Computed values

Calculations on SrRhAuGa2 (P4/nmm) with r²SCAN yield a (ρλ)_max (worst transport axis) of 20.5 ×10⁻¹⁶ Ω m².
Calculations on the Mo-Pt-Ga compound MoPt6Ga (P4/mmm) with r²SCAN yield a (ρλ)_max (worst transport axis) of 26.8 ×10⁻¹⁶ Ω m² and a spin polarization P of the electric current of 52 %.
Calculations on BaPd4CuSb2 (R-3m) with r²SCAN yield a (ρλ)_max (worst transport axis) of 111 ×10⁻¹⁶ Ω m².
Calculations on calcium zinc silicide (Ca3Zn2Si4) (C2/m) with r²SCAN yield a (ρλ)_max (worst transport axis) of 130 ×10⁻¹⁶ Ω m².
Calculations on Na3Pu2ZrS6 (C2/m) with r²SCAN yield a (ρλ)_max (worst transport axis) of 337 ×10⁻¹⁶ Ω m² and a spin polarization P of the electric current of 100 %.
With r²SCAN, we obtain for La4IrGa3 (Pmm2) a (ρλ)_max (worst transport axis) of 34.8 ×10⁻¹⁶ Ω m².
With r2SCAN+rVV10, we obtain for Sr2Au2Sb (Immm) a (ρλ)_max (worst transport axis) of 29.3 ×10⁻¹⁶ Ω m².
With r²SCAN, we obtain for La8CO4N3 (R-3m) a (ρλ)_max (worst transport axis) of 18.0 ×10⁻¹⁶ Ω m².
With r²SCAN, we obtain for the La-Mg-Ag compound LaMg6Ag (R-3m) a (ρλ)_max (worst transport axis) of 20.8 ×10⁻¹⁶ Ω m².
Calculations on the V-Ru-Pt compound V2RuPt (C2/m) with r²SCAN yield a (ρλ)_max (worst transport axis) of 38.1 ×10⁻¹⁶ Ω m².
With r²SCAN, we obtain for Mg2Pt4Zn3 (C2/m) a (ρλ)_max (worst transport axis) of 18.4 ×10⁻¹⁶ Ω m².
With r²SCAN, we obtain for Ni2YGeP (I4mm) a (ρλ)_max (worst transport axis) of 14.9 ×10⁻¹⁶ Ω m².
With r²SCAN, we obtain for titanium cobalt nickel germanide (TiCoNiGe) (I-4m2) a (ρλ)_max (worst transport axis) of 32.2 ×10⁻¹⁶ Ω m² and a spin polarization P of the electric current of 27 %.
With r²SCAN, we obtain for the Ca-Zn-Al compound CaZn2Al6 (P4/mmm) a (ρλ)_max (worst transport axis) of 22.8 ×10⁻¹⁶ Ω m².
Calculations on calcium iridium silicide (Ca3Ir2Si3) (Cmcm) with r²SCAN yield a (ρλ)_max (worst transport axis) of 56.5 ×10⁻¹⁶ Ω m².
Calculations on ErHg2 (P6/mmm) with r²SCAN yield a (ρλ)_max (worst transport axis) of 16.1 ×10⁻¹⁶ Ω m² and a spin polarization P of the electric current of 8 %.
With r²SCAN, we obtain for barium platinum silicide (Ba4PtSi3) (Pmm2) a (ρλ)_max (worst transport axis) of 239 ×10⁻¹⁶ Ω m².
With r²SCAN, we obtain for HfVB2 (Amm2) a (ρλ)_max (worst transport axis) of 24.8 ×10⁻¹⁶ Ω m².
Calculations on the Mg-Zn compound Mg6Zn5 (C2/m) with r²SCAN yield a (ρλ)_max (worst transport axis) of 13.5 ×10⁻¹⁶ Ω m².
Calculations on Pd2MnIn (P4/mmm) with r²SCAN yield a (ρλ)_max (worst transport axis) of 15.1 ×10⁻¹⁶ Ω m².
With r2SCAN+U, we obtain for NiPO4 (Pnma) a (ρλ)_max (worst transport axis) of 195 ×10⁻¹⁶ Ω m² and a spin polarization P of the electric current of 100 %.
With r²SCAN, we obtain for the Nb-V-Rh compound Nb5VRh2 (P-4m2) a (ρλ)_max (worst transport axis) of 16.5 ×10⁻¹⁶ Ω m² and a spin polarization P of the electric current of -25 %.
With r²SCAN, we obtain for β-gold monoselenide a (ρλ)_max (worst transport axis) of 383 ×10⁻¹⁶ Ω m².
With r²SCAN, we obtain for the Mg-Cu-Zn compound Mg6Cu2Zn (Immm) a (ρλ)_max (worst transport axis) of 18.0 ×10⁻¹⁶ Ω m².